{"compound": "Co-Cu compound CoCu", "space_group": "R-3m", "system": "(11-20) face, slab thickness = 6.2 Å", "method": "HSE06", "remark": "doubtful: it includes the strain energy of another functional's geometry", "surface formation energy [J m-2]": 1.52}
{"compound": "PrInO3", "space_group": "Pnma", "system": "(120) surface", "method": "r2SCAN", "surface formation energy [J m-2]": 1.40}
{"compound": "Ti-V-Cu compound TiV2Cu", "space_group": "P4/nmm", "system": "(100) face", "method": "r2SCAN", "surface formation energy [J m-2]": 2.18}
{"compound": "Zr-Ti-Cu-Bi compound Zr3Ti2CuBi3", "space_group": "P6_3/mcm", "system": "(10-10) face", "method": "r²SCAN+rVV10", "surface formation energy [J m-2]": 1.11}
{"compound": "Ba-Pd-Ga compound BaPd2Ga", "space_group": "R-3m", "system": "(10-10) face, slab thickness = 7.6 Å", "method": "r2SCAN", "surface formation energy [J m-2]": 1.03}
{"compound": "BiSe3Si(10-17) surface", "space_group": "R-3", "system": "top layer Se, then Se (out of SiSe), Si (out of SiSe), BiSe and Se", "method": "r²SCAN+rVV10", "surface formation energy [J m-2]": 0.31}
{"compound": "yttrium germanide YGe3", "space_group": "Cmcm", "system": "(110) face, slab thickness = 11.8 Å", "method": "HISS", "remark": "doubtful: it includes the strain energy of another functional's geometry", "surface formation energy [J m-2]": 1.15}
{"compound": "Ca2Au", "space_group": "Pnma", "system": "(101) surface, ending in CaAu over Ca", "method": "r2SCAN", "surface formation energy [J m-2]": 0.67}
{"compound": "copper(II) telluride (CuTe)", "space_group": "P-3m1", "system": "(0001) face", "method": "r2SCAN", "surface formation energy [J m-2]": 0.08}
{"compound": "Sc3Ru2Au", "space_group": "P4/mmm", "system": "(101) surface, 12.3 Å film", "method": "MACE-MPA-0 (machine-learned potential)", "surface formation energy [J m-2]": 1.89}
{"compound": "scandium sesquitelluride (Sc2Te3)", "space_group": "R-3c", "system": "(0001) face, slab thickness = 13.2 Å", "method": "HISS+SOC", "remark": "doubtful: it includes the strain energy of another functional's geometry", "surface formation energy [J m-2]": 0.08}
{"compound": "Ni2ZrSn", "space_group": "Fm-3m", "system": "(100) surface, ending in half a plane of Ni over ZrSn", "method": "r2SCAN", "surface formation energy [J m-2]": 1.94}